crystal & symmetry & theory & shear modulus [GPa] & E-modulus [GPa] \\
\hline
ScTiCo2 & No. 225 & r²SCAN & 77 & 193 \\